{"compound": "PuULa2N6", "space_group": "#14", "method": "DFT (r2SCAN)", "cell volume [Å³]": 303.8, "number of formula units Z": 2}